First-principles data

## tetragonal KIrO₄ (No. 141)
r2SCAN results
unit-cell volume (Z = 4): 438.0 Å³